Calculated properties

VMoSSe3 (P3m1) by PBE (remark: another spin order may be lower) => net magnetic moment 0.95 μB/formula unit
Ba3TeO6 (P-1) by HSE06 => net magnetic moment 0.00 μB/formula unit
EuCo4P3 (P4/mmm) by PBEsol+SOC (remark: another spin order may be lower) => net magnetic moment 6.79 μB/formula unit
intermetallic CoAgCu (P2/m) by r2SCAN (remark: another spin order may be lower) => net magnetic moment 1.88 μB/formula unit
NH4Se2Br3 (C2) by r2SCAN => net magnetic moment 0.00 μB/formula unit
Ba4Nb2WO12 (R3m) by r2SCAN => net magnetic moment 0.00 μB/formula unit
intermetallic Hf4CoAg (P4/mmm) by r2SCAN (remark: other calculations of this phase find no net moment) => net magnetic moment 1.04 μB/formula unit
wolframite-type NiWO4 by r²SCAN+rVV10 (remark: not the ground state) => net magnetic moment 2.00 μB/formula unit